First-principles data

Cd7S2Te5 (space group R3m, rhombohedral) was studied in Stillinger-Weber (force field), where its bulk modulus equals 47 GPa.
Within r2SCAN, Ba24NbMo7O48 (space group P1) is found to have a bulk modulus of 88 GPa.
Within r2SCAN, Hg2SeS (space group P-4m2, tetragonal) is found to have a bulk modulus of 51 GPa.
Within r2SCAN, pyrite-type palladium pernitride (space group Pa-3, cubic) is found to have a bulk modulus of 68 GPa.
MnK2H6 (space group Fm-3m, cubic) was studied in PBEsol, where its bulk modulus equals 16 GPa.
W3V8Zr (space group P3m1, trigonal) was studied in r2SCAN, where its bulk modulus equals 219 GPa.
Ga2LiAsSe2 (space group I-4m2, tetragonal) was studied in r2SCAN, where its bulk modulus equals 48 GPa.
Ni3ZrSi2 (space group P6/mmm, hexagonal) was studied in PET-OMat-S (machine-learned potential), where its bulk modulus equals 182 GPa.
Zn5VTi4 (space group Pmmm, orthorhombic) was studied in r2SCAN, where its bulk modulus equals 115 GPa.
Within r²SCAN+rVV10, TaMnS4 (space group Pmn2_1, orthorhombic) is found to have a bulk modulus of 40 GPa.
Within r2SCAN, AlSr2SbO6 (space group Fm-3m, cubic) is found to have a bulk modulus of 177 GPa.
Al3Pt12Fe (space group P4/mmm, tetragonal) was studied in r2SCAN, where its bulk modulus equals 249 GPa.